Simulation summary

We ran HSE06 hybrid DFT on hedenbergite (CaFeSi2O6) and found that its unit-cell volume (Z = 4) is 454.8 Å³.
When M-type LuTaO4 in C2/c is calculated with GGA-PBEsol, the conventional cell volume is 280.9 Å³ and the number of formula units Z is 4.
We ran HSE12s on Pd4Pt4Ag in I4/mmm and found that its volume of the conventional unit cell (Z = 2) is 273.3 Å³ and its volume per atom is 15.18 Å³.
We ran optPBE-vdW on AlSF in P-1 and found that its volume of the unit cell is 105.6 Å³, its number of formula units Z is 2 and its volume per atom is 17.60 Å³.
When MgSO3·5H2O in P1, no. 1 is calculated with r²SCAN+rVV10, the cell volume V is 173.2 Å³, the number of atoms in the cell is 20 and the volume per atom is 8.660 Å³.
When La3In2Ga in P-3m1 is calculated with MACE-MPA-0 (machine-learned potential), the volume of the conventional unit cell is 177.5 Å³ and the number of atoms in the cell is 6.
When PdTaF6 in Fm-3m, no. 225 is calculated with r²SCAN+rVV10, the unit cell volume (Z = 4) is 621.8 Å³.
We ran r2SCAN meta-GGA on Ba2Al2O5 in I-42m, no. 121 and found that its volume of the unit cell (Z = 2) is 259.4 Å³.
We ran r2SCAN meta-GGA on NbCoP in P63/mmc, no. 194 and found that its unit-cell volume (6 atoms) is 80.04 Å³.
When Ga2AlSb2As in P3m1 is calculated with PET-OMAD-S (machine-learned potential), the unit cell volume (Z = 2) is 320.1 Å³.
When Li2PbI4 in Imma, no. 74 is calculated with PET-OMat-S (machine-learned potential), the conventional cell volume (Z = 4) is 1030 Å³.
We ran GGA-PBE on Au2AgSn3 in R-3c, no. 167 and found that its unit cell volume (hexagonal axes, Z = 6) is 861.4 Å³.
We ran r²SCAN+D4 on Li3Ge4Br11 in C2/m, no. 12 and found that its cell volume is 995.8 Å³ and its number of formula units Z is 2.
We ran revPBE on C15 NdPt2 and found that its unit-cell volume is 482.9 Å³ and its number of formula units Z is 8.
We ran HSEsol on BiSbClF7 in P-1 and found that its unit cell volume (20 atoms) is 439.6 Å³.
When Hf2TaIr in P4/mmm, no. 123 is calculated with r2SCAN meta-GGA, the unit cell volume (Z = 1) is 74.14 Å³ and the volume per atom is 18.54 Å³.